When MAX-phase Ti2GaN is calculated with r²SCAN, the ΔHf is -1.3 eV per atom.